- stannite Cu₂CdGeTe₄, -0.8% axial strain in the [001] direction: PET-OMat-S+D3(BJ) (machine-learned potential) average volume per atom 28.1 A^3/atom
- TaNbPd₂ (Pmmm, no. 47): r²SCAN absolute value of eQV_zz/h at the niobium nucleus 6.11 MHz, position of the highest-frequency peak in the niobium NQR spectrum 0.977 MHz, zz component of the Pd electric-field-gradient tensor in its principal axis system -3.07 ×10²¹ V/m², Pd-site field-gradient asymmetry parameter 0.02, absolute value of eQV_zz/h at the palladium nucleus 48.9 MHz, position of the highest-frequency peak in the palladium NQR spectrum 14.7 MHz
- ZnMnAl₄Se₈ (C2, no. 5), temperature: 600 K: r²SCAN a-axis κ_ph within one 100 nm crystallite 2.0 W m⁻¹ K⁻¹, grain-interior phonon thermal conductivity parallel to b at 100 nm grain size 2.4 W m⁻¹ K⁻¹, phonon thermal conductivity in the c direction inside one 100 nm grain 1.9 W m⁻¹ K⁻¹
- K₂Li₄BiAs (Pmm2, no. 25): PBEsol+D3(BJ) electron effective mass m* 0.18 mₑ
- TeSe₃O (P1, no. 1), Se monovacancy (V(Se)), position 1a, x/a = 0.12, y/b = 0.56, z/c = 0.36: r2SCAN+rVV10 with HSE06 band edges (remark: further charges may be stable; From another starting structure this defect rearranged the whole cell, so a lower form exists, its energies are upper limits, and its levels may be wrong) trap level E_t − E_v (2+/0) 0.23 eV, trap depth E_c − E_t (2+/0) 1.61 eV, trap level E_t − E_v (0/2-) 0.98 eV, trap depth E_c − E_t (0/2-) 0.86 eV
- C₇H₄N₃OTl (P-1, no. 2): r2SCAN + SOC (remark: The holes are so heavy that they may hop rather than move in bands, which the calculation assumes) S (undoped, 900 K) -572 μV K⁻¹
- CrNi₂Pd (P4/mmm, no. 123): BEEF-vdW calculated band gap 0.00 eV
- C₄H₆BCrF₅N₂ (C2/c, no. 15): r2SCAN+rVV10 mean local plus induced spin moment per Cr atom 4 μB
- MnFePt₆ (P4/mmm, no. 123): r²SCAN elastic stiffness C11 324 GPa, elastic stiffness C12 194 GPa, elastic stiffness C13 193 GPa, elastic stiffness C33 328 GPa, elastic stiffness C44 116 GPa, elastic stiffness C66 122 GPa
- Mg2SeS (P-4m2): r²SCAN mass density 2.71 g/cm3, energy above the convex hull of competing phases 26 meV per atom, energy of cohesion 3.77 eV per atom
- YCu₄In₈ (I4/mmm, no. 139): r²SCAN average volume per atom 19.9 A^3/atom
- CsCl-type BeTi: PET-OMAD-S (machine-learned potential) polycrystalline longitudinal elastic wave velocity v_l 7.667 km/s, transverse elastic wave velocity in the polycrystal 4.382 km/s, Debye temperature (elastic) 628.4 K
- FeIr₄Zn₂Sn (P4/mmm, no. 123): r²SCAN incompressibility 235 GPa
- LiNbWO₆ (R3, no. 146): r²SCAN mass density 5.98 g/cm3, energy of cohesion 6.24 eV per atom
- KHgBr₃ (Pm-3m, no. 221): PBEsol incompressibility 29 GPa
- Al₂Si₂O₇ (Fd-3m, no. 227): r²SCAN lowest zone-center optical phonon frequency (negative if imaginary) -206.2 cm-1
- Na₆CuF₈ (I4/mmm, no. 139): r²SCAN Cu–F nearest-neighbor distance 1.94 angstrom, Na–F nearest-neighbor distance 2.28 angstrom
- Rb₂Na₂OsO₆ (C2/m, no. 12): r²SCAN energy offset between the first and second valence bands 0.05 eV
- Ba3V2O8 (R-3m), electrons: r2SCAN + SOC Seebeck coefficient S at T = 600 K and doping concentration 1e+18 cm⁻³ -764 μV K⁻¹, Seebeck coefficient S at T = 600 K and doping concentration 1e+19 cm⁻³ -565 μV K⁻¹, Seebeck coefficient S at T = 600 K and doping concentration 1e+20 cm⁻³ -367 μV K⁻¹, Seebeck coefficient S at T = 600 K and doping concentration 1e+21 cm⁻³ -172 μV K⁻¹
- TiAgAl (P63/mmc): MACE-MPA-0 (machine-learned potential) ΔE_f -0.16 eV per atom
- YAg₃P₂S₈ (C2/c, no. 15), electron carriers: r2SCAN + SOC maximum PF/τ at room temperature 11 ×10¹⁰ W/(m K² s), maximum PF/τ at 600 K 21 ×10¹⁰ W/(m K² s), maximum PF/τ at 900 K 23 ×10¹⁰ W/(m K² s)
- Rb2SnSi3O9 (P63/m), at 300 K: r²SCAN wavenumber below which vibrational modes carry 50% of the heat current 50 cm-1, wavenumber below which vibrational modes carry 90% of the heat current 237 cm-1
- SrNiRuO6 (C2), (021) surface, ending in O over 2 O, from the bulk band edges: HSE06 surface ionisation energy 7.74 eV
- Zr₅Al₃C (P6₃/mcm, no. 193): r²SCAN elastic stiffness C11 223 GPa, elastic stiffness C12 71.3 GPa, elastic stiffness C13 63.3 GPa, elastic stiffness C33 156 GPa, elastic stiffness C44 67.4 GPa
- Zr₂Fe₃Co (R-3m, no. 166): r2SCAN+rVV10 calculated band gap 0.00 eV
- Np(PO4)F (P21/c): r²SCAN energy offset ΔE to the next same-spin valence band 0.00 eV
- V₆O₇F₅ (C2, no. 5): r2SCAN+U orbital-resolved DOS at E_F for V 3d (eV⁻¹ per V atom) 0.46, orbital-resolved DOS at E_F for O 2p (eV⁻¹ per O atom) 0.12, orbital-resolved DOS at E_F for F 2p (eV⁻¹ per F atom) 0.014
- TiPd₆Au₂ (Fmmm, no. 69): r²SCAN unscreened plasma energy of the conduction electrons 4.88 eV, lowest bare plasma energy over all polarisations 4.34 eV, plasmonic FOM (−Re ε/Im ε) at 633 nm 0.15, solar absorptance at zero transmittance 35 %, luminous transmittance T_lum for a 10 nm thin film 15 %, energy width ΔE of the hyperbolic window 0.00 eV
- InGaO₃ (R-3, no. 148), O 1s level: HSE06 electron binding energy with the valence band edge E_v taken as zero 526.50 eV
- MgHf₃Ni₈ (R3m, no. 160): r²SCAN calculated band gap 0.00 eV
- In2Ga3P4As (Cm): HSE06 calculated band gap 1.60 eV
- La2ZnPtO6 (R-3): HSE06 ΔE_f -2.34 eV per atom